DFT results

According to BEEF-vdW, FeB-type MnB [Pnma] has a cell volume (Z = 4) of 67.28 Å³.
According to LDA, ZrSiO₄ [F-43m] has a unit cell volume (24 atoms) of 548.0 Å³.
According to PET-OMat-S (machine-learned potential), cubic diamond (C) has a conventional cell volume (8 atoms) of 45.65 Å³.
At the r²SCAN+rVV10 level, K4ZnSb2 [R-3m] shows a unit cell volume (hexagonal axes, Z = 3) of 877.6 Å³ and a volume per atom of 41.79 Å³.
According to optB86b-vdW, CuBa₄ [R-3m] has a conventional cell volume (hexagonal axes) of 1474 Å³ and a number of atoms in the cell of 30.
At the r²SCAN+rVV10 level, SnNaAs [R-3m] shows a unit-cell volume (hexagonal axes) of 455.4 Å³ and a number of atoms in the cell of 18.
According to r²SCAN+U, CoCs₃F₆ [C2/m] has a cell volume V of 415.6 Å³ and a number of atoms in the cell of 20.
According to PET-MAD-S 1.6 (machine-learned potential), Al₂Ga₂As₃Sb [C2] has a cell volume V of 389.5 Å³ and a number of formula units Z of 2.
According to MACE-MPA-0+D3(BJ) (machine-learned potential), InScYN₃ [Imm2] has a cell volume V of 153.2 Å³ and a number of formula units Z of 2.
At the r2SCAN level, TiScO [P4/nmm] shows a unit cell volume of 80.40 Å³, a number of formula units Z of 2 and a volume per atom of 13.40 Å³.
At the HISS level, MoNa₂O₂Se₂ [C2/c] (remark: doubtful: it relaxed to a cell whose proportions differ from the given one's by over 8%) shows a unit cell volume of 657.8 Å³, a number of formula units Z of 4 and a volume per atom of 23.49 Å³.
At the HSE06 level, HgSrSb₂O₇ [Imma] shows a unit cell volume (Z = 4) of 573.8 Å³.
At the r2SCAN level, Au₅HfY [P4/nmm] shows a unit-cell volume (14 atoms) of 270.1 Å³.
According to r²SCAN+rVV10, NH₄Br [P-43m] has a conventional cell volume (6 atoms) of 63.30 Å³.
At the r2SCAN level, Sn₁₁Co₆Ni₂Bi₂Te₁₁ [P-1] shows a cell volume V of 1558 Å³, a number of formula units Z of 2 and a volume per atom of 24.34 Å³.
According to RPBE, Zn₃Hf [Pm-3m] has a volume of the conventional unit cell of 67.98 Å³ and a number of formula units Z of 1.